First-principles data

[r²SCAN] ScMg₃ (Fm3̄m): volume = 22.4 Å³ per atom
[r²SCAN+rVV10] TlScTe2 (R-3m): volume = 31.1 Å³ per atom